ZnGaAlTe3Se in P1, mobile electrons | r2SCAN + SOC | Seebeck coefficient at 300 K (doping 1e+18 per cm³) -387 μV/K | Seebeck coefficient at 300 K (doping 1e+19 per cm³) -199 μV/K | Seebeck coefficient at 300 K (doping 1e+20 per cm³) -77 μV/K | Seebeck coefficient at 300 K (doping 1e+21 per cm³) -37 μV/K
ordered InTe0.5S2.5 in P1, hole carriers | r2SCAN + SOC | Seebeck coefficient at 300 K (doping 1e+18 per cm³) 716 μV/K | Seebeck coefficient at 300 K (doping 1e+19 per cm³) 517 μV/K | Seebeck coefficient at 300 K (doping 1e+20 per cm³) 321 μV/K | Seebeck coefficient at 300 K (doping 1e+21 per cm³) 132 μV/K
ordered In0.5Al0.5As in R3m, hole carriers | HSE06 + SOC | Seebeck coefficient at 300 K (doping 1e+18 per cm³) 365 μV/K | Seebeck coefficient at 300 K (doping 1e+19 per cm³) 191 μV/K | Seebeck coefficient at 300 K (doping 1e+20 per cm³) 95 μV/K | Seebeck coefficient at 300 K (doping 1e+21 per cm³) 33 μV/K
CoPdP in P4/nmm, electrons | r2SCAN + SOC (remark: The undoped crystal's own electrons and holes change the coefficient by 10 μV/K or more up to 10²¹ per cm³ at 300 K, up to 10²¹ at 600 K and up to 10²¹ at 900 K, and the second set's often at heavier doping and lower temperature too. Those values hang on the overlap, and on giving electrons and holes the same relaxation time. r2SCAN can close a real gap. HSE06 gives these bands no gap) | Seebeck coefficient at 300 K (doping 1e+18 per cm³) -29 μV/K | Seebeck coefficient at 300 K (doping 1e+19 per cm³) -29 μV/K | Seebeck coefficient at 300 K (doping 1e+20 per cm³) -30 μV/K | Seebeck coefficient at 300 K (doping 1e+21 per cm³) -32 μV/K
LiGeNbO5 in Pnma, hole carriers | r2SCAN + SOC | Seebeck coefficient at 300 K (doping 1e+18 per cm³) 692 μV/K | Seebeck coefficient at 300 K (doping 1e+19 per cm³) 494 μV/K | Seebeck coefficient at 300 K (doping 1e+20 per cm³) 298 μV/K | Seebeck coefficient at 300 K (doping 1e+21 per cm³) 120 μV/K
Y2TeS2 in Immm, electrons | r2SCAN + SOC | Seebeck coefficient at 300 K (doping 1e+18 per cm³) -513 μV/K | Seebeck coefficient at 300 K (doping 1e+19 per cm³) -322 μV/K | Seebeck coefficient at 300 K (doping 1e+20 per cm³) -159 μV/K | Seebeck coefficient at 300 K (doping 1e+21 per cm³) -61 μV/K
TbBi in Fm-3m, mobile electrons | DFT-HSE06 | Seebeck coefficient at 300 K (doping 1e+18 per cm³) -5 μV/K | Seebeck coefficient at 300 K (doping 1e+19 per cm³) -5 μV/K | Seebeck coefficient at 300 K (doping 1e+20 per cm³) -5 μV/K | Seebeck coefficient at 300 K (doping 1e+21 per cm³) -8 μV/K
AgCuGa2O4 in P-6m2, hole carriers | HSE06 + SOC | Seebeck coefficient at 300 K (doping 1e+18 per cm³) 734 μV/K | Seebeck coefficient at 300 K (doping 1e+19 per cm³) 536 μV/K | Seebeck coefficient at 300 K (doping 1e+20 per cm³) 340 μV/K | Seebeck coefficient at 300 K (doping 1e+21 per cm³) 158 μV/K
SrGe6N8 in Imm2, mobile electrons | r2SCAN + SOC | Seebeck coefficient at 300 K (doping 1e+18 per cm³) -570 μV/K | Seebeck coefficient at 300 K (doping 1e+19 per cm³) -373 μV/K | Seebeck coefficient at 300 K (doping 1e+20 per cm³) -190 μV/K | Seebeck coefficient at 300 K (doping 1e+21 per cm³) -60 μV/K
ordered Cd0.5Zn0.5Te in P3m1, mobile electrons | HSE06 + SOC | Seebeck coefficient at 300 K (doping 1e+18 per cm³) -220 μV/K | Seebeck coefficient at 300 K (doping 1e+19 per cm³) -75 μV/K | Seebeck coefficient at 300 K (doping 1e+20 per cm³) -22 μV/K
Ba5As2O2 in Ima2, holes | HSE06 + SOC | Seebeck coefficient at 300 K (doping 1e+18 per cm³) 603 μV/K | Seebeck coefficient at 300 K (doping 1e+19 per cm³) 405 μV/K | Seebeck coefficient at 300 K (doping 1e+20 per cm³) 211 μV/K | Seebeck coefficient at 300 K (doping 1e+21 per cm³) 43 μV/K
Li3VO4·8H2O in P1, hole carriers | HSE06 + SOC (remark: The holes are so heavy that they may hop rather than move in bands, which the calculation assumes) | Seebeck coefficient at 300 K (doping 1e+18 per cm³) 770 μV/K | Seebeck coefficient at 300 K (doping 1e+19 per cm³) 572 μV/K | Seebeck coefficient at 300 K (doping 1e+20 per cm³) 374 μV/K | Seebeck coefficient at 300 K (doping 1e+21 per cm³) 179 μV/K
ordered CdSnAs1.5P0.5 in C2, hole carriers | HSE06 + SOC | Seebeck coefficient at 300 K (doping 1e+18 per cm³) 384 μV/K | Seebeck coefficient at 300 K (doping 1e+19 per cm³) 216 μV/K | Seebeck coefficient at 300 K (doping 1e+20 per cm³) 101 μV/K | Seebeck coefficient at 300 K (doping 1e+21 per cm³) 40 μV/K
SrCl2·2H2O in C2/c, hole carriers | HSE06 + SOC | Seebeck coefficient at 300 K (doping 1e+18 per cm³) 642 μV/K | Seebeck coefficient at 300 K (doping 1e+19 per cm³) 445 μV/K | Seebeck coefficient at 300 K (doping 1e+20 per cm³) 253 μV/K | Seebeck coefficient at 300 K (doping 1e+21 per cm³) 95 μV/K
YMoB4 in Pbam, hole carriers | HSE06 + SOC | Seebeck coefficient at 300 K (doping 1e+18 per cm³) 576 μV/K | Seebeck coefficient at 300 K (doping 1e+19 per cm³) 379 μV/K | Seebeck coefficient at 300 K (doping 1e+20 per cm³) 187 μV/K | Seebeck coefficient at 300 K (doping 1e+21 per cm³) 29 μV/K
BaZnO2 in P3121, holes | r2SCAN + SOC | Seebeck coefficient at 300 K (doping 1e+18 per cm³) 688 μV/K | Seebeck coefficient at 300 K (doping 1e+19 per cm³) 490 μV/K | Seebeck coefficient at 300 K (doping 1e+20 per cm³) 298 μV/K | Seebeck coefficient at 300 K (doping 1e+21 per cm³) 136 μV/K
Zr2CuGe4 in Cmcm, holes | r2SCAN + SOC (remark: The undoped crystal's own electrons and holes change the coefficient by 10 μV/K or more up to 10²¹ per cm³ at 300 K, up to 10²¹ at 600 K and up to 10²¹ at 900 K, and the second set's often at heavier doping and lower temperature too. Those values hang on the overlap, and on giving electrons and holes the same relaxation time) | Seebeck coefficient at 300 K (doping 1e+18 per cm³) 6 μV/K | Seebeck coefficient at 300 K (doping 1e+19 per cm³) 6 μV/K | Seebeck coefficient at 300 K (doping 1e+21 per cm³) 0 μV/K
ordered Mg0.5Zn0.5Te in R3m, hole carriers | HSE06 + SOC | Seebeck coefficient at 300 K (doping 1e+18 per cm³) 457 μV/K | Seebeck coefficient at 300 K (doping 1e+19 per cm³) 271 μV/K | Seebeck coefficient at 300 K (doping 1e+20 per cm³) 125 μV/K | Seebeck coefficient at 300 K (doping 1e+21 per cm³) 33 μV/K
SrMgP2O7 in P21/c, hole carriers | HSE06 + SOC (remark: The holes are so heavy that they may hop rather than move in bands, which the calculation assumes) | Seebeck coefficient at 300 K (doping 1e+18 per cm³) 764 μV/K | Seebeck coefficient at 300 K (doping 1e+19 per cm³) 566 μV/K | Seebeck coefficient at 300 K (doping 1e+20 per cm³) 368 μV/K | Seebeck coefficient at 300 K (doping 1e+21 per cm³) 171 μV/K
SrAl2SiO3N2 in P212121, electrons | r2SCAN + SOC | Seebeck coefficient at 300 K (doping 1e+18 per cm³) -374 μV/K | Seebeck coefficient at 300 K (doping 1e+19 per cm³) -187 μV/K | Seebeck coefficient at 300 K (doping 1e+20 per cm³) -55 μV/K
LiNO3 in R-3c, electrons | r2SCAN + SOC | Seebeck coefficient at 300 K (doping 1e+18 per cm³) -722 μV/K | Seebeck coefficient at 300 K (doping 1e+19 per cm³) -523 μV/K | Seebeck coefficient at 300 K (doping 1e+20 per cm³) -326 μV/K | Seebeck coefficient at 300 K (doping 1e+21 per cm³) -136 μV/K
Rb2NiF6 in Fm-3m, mobile electrons | HSE06 + SOC | Seebeck coefficient at 300 K (doping 1e+18 per cm³) -728 μV/K | Seebeck coefficient at 300 K (doping 1e+19 per cm³) -529 μV/K | Seebeck coefficient at 300 K (doping 1e+20 per cm³) -333 μV/K | Seebeck coefficient at 300 K (doping 1e+21 per cm³) -150 μV/K
Bi2Mo3O12 in P21/c, electrons | DFT-HSE06 | Seebeck coefficient at 300 K (doping 1e+18 per cm³) -639 μV/K | Seebeck coefficient at 300 K (doping 1e+19 per cm³) -440 μV/K | Seebeck coefficient at 300 K (doping 1e+20 per cm³) -246 μV/K | Seebeck coefficient at 300 K (doping 1e+21 per cm³) -82 μV/K
ordered ZnSe0.75S0.25 in P-43m, hole carriers | r2SCAN + SOC | Seebeck coefficient at 300 K (doping 1e+18 per cm³) 507 μV/K | Seebeck coefficient at 300 K (doping 1e+19 per cm³) 312 μV/K | Seebeck coefficient at 300 K (doping 1e+20 per cm³) 140 μV/K | Seebeck coefficient at 300 K (doping 1e+21 per cm³) 51 μV/K
Ca3P3N7 in P2/c, mobile electrons | HSE06 + SOC | Seebeck coefficient at 300 K (doping 1e+18 per cm³) -551 μV/K | Seebeck coefficient at 300 K (doping 1e+19 per cm³) -356 μV/K | Seebeck coefficient at 300 K (doping 1e+20 per cm³) -186 μV/K | Seebeck coefficient at 300 K (doping 1e+21 per cm³) -91 μV/K
CaZn3(CO3)4 in R32, mobile electrons | HSE06 + SOC | Seebeck coefficient at 300 K (doping 1e+18 per cm³) -556 μV/K | Seebeck coefficient at 300 K (doping 1e+19 per cm³) -359 μV/K | Seebeck coefficient at 300 K (doping 1e+20 per cm³) -173 μV/K | Seebeck coefficient at 300 K (doping 1e+21 per cm³) -53 μV/K
Ca4PdO6 in R-3c, mobile electrons | r2SCAN + SOC | Seebeck coefficient at 300 K (doping 1e+18 per cm³) -701 μV/K | Seebeck coefficient at 300 K (doping 1e+19 per cm³) -503 μV/K | Seebeck coefficient at 300 K (doping 1e+20 per cm³) -308 μV/K | Seebeck coefficient at 300 K (doping 1e+21 per cm³) -136 μV/K
LiLaP4O12 in C2/c, mobile electrons | r2SCAN + SOC (remark: The electrons are so heavy that they may hop rather than move in bands, which the calculation assumes) | Seebeck coefficient at 300 K (doping 1e+18 per cm³) -855 μV/K | Seebeck coefficient at 300 K (doping 1e+19 per cm³) -657 μV/K | Seebeck coefficient at 300 K (doping 1e+20 per cm³) -458 μV/K | Seebeck coefficient at 300 K (doping 1e+21 per cm³) -257 μV/K
cubic inverse perovskite Ca3SiO, hole carriers | HSE06 + SOC | Seebeck coefficient at 300 K (doping 1e+18 per cm³) 377 μV/K | Seebeck coefficient at 300 K (doping 1e+19 per cm³) 193 μV/K | Seebeck coefficient at 300 K (doping 1e+20 per cm³) 68 μV/K
BaCu2GeS4 in P3121, hole carriers | r2SCAN + SOC | Seebeck coefficient at 300 K (doping 1e+18 per cm³) 521 μV/K | Seebeck coefficient at 300 K (doping 1e+19 per cm³) 327 μV/K | Seebeck coefficient at 300 K (doping 1e+20 per cm³) 152 μV/K | Seebeck coefficient at 300 K (doping 1e+21 per cm³) 55 μV/K
KCd(NO2)3 in R3, hole carriers | r2SCAN + SOC | Seebeck coefficient at 300 K (doping 1e+18 per cm³) 720 μV/K | Seebeck coefficient at 300 K (doping 1e+19 per cm³) 522 μV/K | Seebeck coefficient at 300 K (doping 1e+20 per cm³) 323 μV/K | Seebeck coefficient at 300 K (doping 1e+21 per cm³) 126 μV/K
CaAu2(SO4)4 in C2/m, mobile electrons | r2SCAN + SOC (remark: The electrons are so heavy that they may hop rather than move in bands, which the calculation assumes) | Seebeck coefficient at 300 K (doping 1e+18 per cm³) -751 μV/K | Seebeck coefficient at 300 K (doping 1e+19 per cm³) -552 μV/K | Seebeck coefficient at 300 K (doping 1e+20 per cm³) -353 μV/K | Seebeck coefficient at 300 K (doping 1e+21 per cm³) -146 μV/K